At the r2SCAN meta-GGA level, LiCdBO3 (space group P-1) shows a mean Bader basin volume (Li) of 2.9 Å³, a mean Bader basin volume (Cd) of 15.5 Å³, a mean Bader basin volume (B) of 1.5 Å³ and a mean Bader basin volume (O) of 15.3 Å³.